Compound, Space group, Case, Theory, Remark, Result
Ag3AuSeS, I213, "Sr on Ag's site, site 12b at 0.86 0 0.25, in the growth that favours it most", r²SCAN with HSE06 band edges, -, formation energy at the VBM for charge state +1 0.41 eV; formation energy at the VBM for charge state 0 1.41 eV
Mg2Zn3SeS4, I-4m2, "Mg vacancy, in the growth that favours it most", r²SCAN with HSE06 band edges, further charges may be stable, formation energy at the VBM for charge state +4 1.48 eV; formation energy at the VBM for charge state +3 1.07 eV; formation energy at the VBM for charge state +2 1.04 eV; formation energy at the VBM for charge state 0 2.40 eV; formation energy at the VBM for charge state -1 3.17 eV; formation energy at the VBM for charge state -2 5.19 eV
alpha-Al2O3, R-3c, "interstitial P, in the growth that favours it most", r²SCAN with HSE06 band edges, -, formation energy at the VBM for charge state 0 11.61 eV; formation energy at the VBM for charge state -1 16.16 eV
Tb3CuSnS7, P63, "copper-site vacancy (V_{Cu}), Δμ at the growth limit of lowest defect ΔHf", r²SCAN with HSE06 band edges, -, formation energy at the VBM for charge state +1 0.91 eV; formation energy at the VBM for charge state -1 1.74 eV
K2Na4Be2O5, P42/mnm, "Na on K's site, in the growth that favours it most", r²SCAN with HSE06 band edges, "Its formation energy is below zero at every Fermi level, so either the crystal takes up this defect in bulk, or a competing phase that would limit it isn't listed", formation energy at the VBM for charge state 0 -0.16 eV
InGa2Te3, C2/m, "Ga vacancy, site 4i at 0.24 0 0.29, in the growth that favours it most", r²SCAN+rVV10 with HSE06 band edges, further charges may be stable, formation energy at the VBM for charge state +1 1.82 eV; formation energy at the VBM for charge state 0 1.39 eV; formation energy at the VBM for charge state -1 1.44 eV; formation energy at the VBM for charge state -2 2.87 eV; formation energy at the VBM for charge state -3 4.31 eV
Ba7Zr(BO3)6, R-3, "Be on B's site, in the growth that favours it most", r²SCAN with HSE06 band edges, -, formation energy at the VBM for charge state +1 1.51 eV; formation energy at the VBM for charge state 0 1.99 eV; formation energy at the VBM for charge state -1 3.32 eV
Rb2AgAs3Se6, P21/c, "fluorine atom occupying a selenium lattice site (F_{Se}), lattice site 4e (0.09, 0.24, 0.05), growth environment where the defect forms most readily", r²SCAN+rVV10 with HSE06 band edges, -, formation energy at the VBM for charge state +1 0.31 eV; formation energy at the VBM for charge state 0 1.69 eV; formation energy at the VBM for charge state -1 2.74 eV
CdGaSbS, R3m, "magnesium atom occupying a gallium lattice site (Mg_{Ga}), Δμ at the growth limit of lowest defect ΔHf", r²SCAN+rVV10 with HSE06 band edges, -, formation energy at the VBM for charge state 0 1.99 eV; formation energy at the VBM for charge state -1 2.02 eV
AlTaO4, Pbcn, "Si on Al's site, in the growth that favours it most", r²SCAN with HSE06 band edges, further charges may be stable, formation energy at the VBM for charge state +1 -3.26 eV; formation energy at the VBM for charge state 0 1.21 eV
ZnGaAlO4, Imma, "fluorine atom occupying an oxygen lattice site (F_{O}), lattice site 8h, frac. coords 0 0.03 0.24, in the growth limit where the defect forms most readily", r²SCAN with HSE06 band edges, -, formation energy at the VBM for charge state +1 -2.78 eV; formation energy at the VBM for charge state 0 2.27 eV
ordered ZnTe0.75Se0.25, P-43m, "zinc-site vacancy (V_{Zn}), Δμ at the growth limit of lowest defect ΔHf", r²SCAN+rVV10 with HSE06 band edges, -, formation energy at the VBM for charge state +3 2.47 eV; formation energy at the VBM for charge state +2 2.08 eV; formation energy at the VBM for charge state +1 2.07 eV; formation energy at the VBM for charge state -1 2.07 eV; formation energy at the VBM for charge state -2 2.73 eV
BeGeAs2, I-42d, "Li on Be's site, in the growth that favours it most", r²SCAN with HSE06 band edges, -, formation energy at the VBM for charge state 0 1.23 eV; formation energy at the VBM for charge state -1 1.26 eV
CaGa2Se4, I422, "lanthanum atom occupying a calcium lattice site (La_{Ca}), Δμ at the growth limit of lowest defect ΔHf", r²SCAN+rVV10 with HSE06 band edges, further charges may be stable, formation energy at the VBM for charge state +1 -1.34 eV; formation energy at the VBM for charge state -1 3.60 eV; formation energy at the VBM for charge state -2 6.89 eV
TeO2, C2/c, "antimony atom occupying a tellurium lattice site (Sb_{Te}), Δμ at the growth limit of lowest defect ΔHf", r²SCAN+rVV10 with HSE06 band edges, -, formation energy at the VBM for charge state +1 0.92 eV; formation energy at the VBM for charge state 0 1.44 eV; formation energy at the VBM for charge state -1 2.57 eV
AgCd2InSe4, I-42m, "samarium atom occupying a cadmium lattice site (Sm_{Cd}), Δμ at the growth limit of lowest defect ΔHf", r²SCAN+rVV10 with HSE06 band edges, -, formation energy at the VBM for charge state +1 0.49 eV; formation energy at the VBM for charge state 0 1.67 eV